{"formula": "Fe8Pt6CoPd", "sg": "P-1", "xc": "r²SCAN", "remark": "another spin order may be lower", "net moment per formula unit [μB]": 29.87}